Calculated properties

| formula | symmetry | theory | remark | result |
|---|---|---|---|---|
| K3In4Br8 | C2/m, monoclinic | r²SCAN+rVV10 | - | total spin moment 0.00 μB/formula unit |
| AgScP2S6 | P-31c, trigonal | r²SCAN+rVV10 | - | total magnetic moment per formula unit 0.00 μB |
| Heusler MgPd2Sb | - | r2SCAN meta-GGA | - | net magnetic moment 0.00 μB per formula unit |
| Mg3CuAl3Si2 | P3m1, trigonal | r2SCAN meta-GGA | - | total spin moment 0.00 μB per formula unit |
| LaTa7O19 | P-6c2 | r2SCAN meta-GGA | - | magnetic moment 0.00 μB per formula unit |
| BaInGeH | P3m1, trigonal | r2SCAN meta-GGA | - | magnetic moment 0.00 μB per formula unit |
| CaPt4Pb2 | I4/mcm, tetragonal | r2SCAN meta-GGA | - | magnetic moment 0.00 μB/formula unit |
| MnCo3Ni4B4 | P-3m1, trigonal | r2SCAN meta-GGA | the magnetic order is undecided | magnetic moment per formula unit 3.26 μB |